DFT results

monoclinic MgCa2TeO6 (space group #14) by r²SCAN shifted to the HSE06 gap => refractive index at long wavelengths 1.83, electronic permittivity 3.34, refractive index at 589 nm 1.85, birefringence at long wavelengths 0.013, birefringence at 589 nm 0.013, Abbe number 50